## Ti2Pt2GeSi (R3m)
DFT (PBEsol) results
cell volume V (hexagonal axes, 18 atoms): 304.7 Å³

## Cu2GaAlO4 (P-3m1)
DFT (LDA) results
cell volume (8 atoms): 81.40 Å³

## Ba3ScSb3 (P2_1/c)
r2SCAN+rVV10 results
unit cell volume (Z = 4): 1137 Å³

## Sr2HfZrO6 (I4/m)
SevenNet-l3i5 (machine-learned potential) results
unit cell volume: 283.1 Å³
number of atoms in the cell: 20
volume per atom: 14.15 Å³